Computed values

When Y5Ir2In4 (Pbam) is calculated with DFT-r2SCAN, the 44 component of the elastic stiffness tensor in Voigt notation is 43.9 GPa, the 55 component of the elastic stiffness tensor in Voigt notation is 53.9 GPa and the 66 component of the elastic stiffness tensor in Voigt notation is 40.1 GPa. We ran DFT-r2SCAN on Zr₃WN₆ (Cmc2₁, #36) and found that its 11 component of the elastic stiffness tensor in Voigt notation is 384 GPa, its 12 component of the elastic stiffness tensor in Voigt notation is 93.6 GPa, its 13 component of the elastic stiffness tensor in Voigt notation is 105 GPa, its 22 component of the elastic stiffness tensor in Voigt notation is 289 GPa, its 23 component of the elastic stiffness tensor in Voigt notation is 107 GPa and its 33 component of the elastic stiffness tensor in Voigt notation is 437 GPa. We ran DFT-r2SCAN on Ti5Mn4Pt (P4/mmm) and found that its 11 component of the elastic stiffness tensor in Voigt notation is 253 GPa, its 12 component of the elastic stiffness tensor in Voigt notation is 58.6 GPa, its 13 component of the elastic stiffness tensor in Voigt notation is 66.6 GPa, its 33 component of the elastic stiffness tensor in Voigt notation is 252 GPa, its 44 component of the elastic stiffness tensor in Voigt notation is 63.0 GPa and its 66 component of the elastic stiffness tensor in Voigt notation is 71.3 GPa. When Ti₂Pd₃Au₆ (C2/m, #12) is calculated with DFT-r2SCAN, the 44 component of the elastic stiffness tensor in Voigt notation is 88.5 GPa, the 55 component of the elastic stiffness tensor in Voigt notation is 45.1 GPa, the 66 component of the elastic stiffness tensor in Voigt notation is 81.5 GPa, the 15 component of the elastic stiffness tensor in Voigt notation is -3.5 GPa, the 25 component of the elastic stiffness tensor in Voigt notation is -1.2 GPa and the 35 component of the elastic stiffness tensor in Voigt notation is 2.9 GPa. When CrSn₂ (Fddd, #70) is calculated with DFT-r2SCAN, the 11 component of the elastic stiffness tensor in Voigt notation is 75.3 GPa, the 12 component of the elastic stiffness tensor in Voigt notation is 37.2 GPa, the 13 component of the elastic stiffness tensor in Voigt notation is 41.3 GPa, the 22 component of the elastic stiffness tensor in Voigt notation is 92.9 GPa, the 23 component of the elastic stiffness tensor in Voigt notation is 41.9 GPa and the 33 component of the elastic stiffness tensor in Voigt notation is 104 GPa. We ran r²SCAN+rVV10 on BaP₂S₆ (C2/c, #15) (remark: elastically unstable) and found that its 46 component of the elastic stiffness tensor in Voigt notation is -7.3 GPa. When C₂₆H₁₈N₄ (P-1, #2) is calculated with r²SCAN+rVV10, the 24 component of the elastic stiffness tensor in Voigt notation is -2.1 GPa, the 25 component of the elastic stiffness tensor in Voigt notation is 0.1 GPa, the 26 component of the elastic stiffness tensor in Voigt notation is -6.4 GPa, the 34 component of the elastic stiffness tensor in Voigt notation is 3.5 GPa, the 35 component of the elastic stiffness tensor in Voigt notation is 1.4 GPa and the 36 component of the elastic stiffness tensor in Voigt notation is 0.4 GPa. We ran DFT-r2SCAN on Ba3AlGe3 (Imm2) and found that its 11 component of the elastic stiffness tensor in Voigt notation is 78.5 GPa, its 12 component of the elastic stiffness tensor in Voigt notation is 20.1 GPa, its 13 component of the elastic stiffness tensor in Voigt notation is 12.9 GPa, its 22 component of the elastic stiffness tensor in Voigt notation is 70.4 GPa, its 23 component of the elastic stiffness tensor in Voigt notation is 22.4 GPa and its 33 component of the elastic stiffness tensor in Voigt notation is 72.4 GPa. When Sn5W8O22 (P63/m) is calculated with r²SCAN+U, the 11 component of the elastic stiffness tensor in Voigt notation is 123 GPa, the 12 component of the elastic stiffness tensor in Voigt notation is 46.1 GPa, the 13 component of the elastic stiffness tensor in Voigt notation is 34.4 GPa, the 33 component of the elastic stiffness tensor in Voigt notation is 196 GPa and the 44 component of the elastic stiffness tensor in Voigt notation is 33.1 GPa. When Ni₃TeO₆ (R3, #146) is calculated with r²SCAN+U, the 15 component of the elastic stiffness tensor in Voigt notation is 0.3 GPa. When Ca₂Au₃Ga (Pmm2, #25) is calculated with DFT-r2SCAN, the 11 component of the elastic stiffness tensor in Voigt notation is 58.4 GPa, the 12 component of the elastic stiffness tensor in Voigt notation is 46.7 GPa, the 13 component of the elastic stiffness tensor in Voigt notation is 35.3 GPa, the 22 component of the elastic stiffness tensor in Voigt notation is 125 GPa, the 23 component of the elastic stiffness tensor in Voigt notation is 89.4 GPa and the 33 component of the elastic stiffness tensor in Voigt notation is 132 GPa. When Au6ZnSn (C2/m) is calculated with DFT-r2SCAN (remark: elastically unstable), the 11 component of the elastic stiffness tensor in Voigt notation is 94.5 GPa, the 12 component of the elastic stiffness tensor in Voigt notation is 91.0 GPa, the 13 component of the elastic stiffness tensor in Voigt notation is 90.5 GPa, the 22 component of the elastic stiffness tensor in Voigt notation is 105 GPa, the 23 component of the elastic stiffness tensor in Voigt notation is 97.1 GPa and the 33 component of the elastic stiffness tensor in Voigt notation is 180 GPa.